Computed values

LiAg3Np2S6 (C2/m) | DFT (r2SCAN) | electron density-of-states effective mass: 13 m0 | conduction-band effective DOS at 300 K: 1.2e+21 cm⁻³ | CB1–CB2 separation within the CBM spin channel: 0.00 eV | hole mass: 1.7 m0 | hole density-of-states effective mass: 3.3 m0 | hole effective density of states (Nv) at 300 K: 1.5e+20 cm⁻³
tetragonal Fe₄CoGa (P4/mmm, no. 123) | DFT (r2SCAN) | bare intraband plasma frequency ħω_p: 5.58 eV | minimum unscreened plasma energy over polarizations: 5.49 eV | lowest plasmon energy ħω_pl: 16.60 eV | quasi-static Q_LSPR (−ε1/ε2) at 633 nm: 0.11 | fraction of incident sunlight absorbed by an opaque specimen: 38 % | visible transmittance T_vis at a film thickness of 10 nm: 24 %